Computed values

When a substitutional Ba impurity at the Cs site in cesium cadmium bromide in P6_3/mmc is calculated with r2SCAN+rVV10 with HSE06 band edges, the no. of unpaired electrons for defect charge +1 is 0.00, the no. of unpaired electrons for defect charge 0 is 1 and the no. of unpaired electrons for defect charge -1 is 0.00.
We ran r2SCAN with HSE06 band edges on an As self-interstitial in B2AsP in P-4m2 and found that its no. of unpaired electrons for defect charge +1 is 0.00, its no. of unpaired electrons for defect charge 0 is 1 and its no. of unpaired electrons for defect charge -1 is 0.00.
We ran r2SCAN with HSE06 band edges on a substitutional Ni impurity at the Al site in AlHg2AgS4 in I-42m (remark: further charges may be stable) and found that its no. of unpaired electrons for defect charge 0 is 3 and its no. of unpaired electrons for defect charge -1 is 2.
When a substitutional Co impurity at the Cu site in CuAsO4 in C2/m is calculated with r2SCAN+rVV10 with HSE06 band edges (remark: further charges may be stable), the no. of unpaired electrons for defect charge +1 is 3 and the no. of unpaired electrons for defect charge 0 is 2.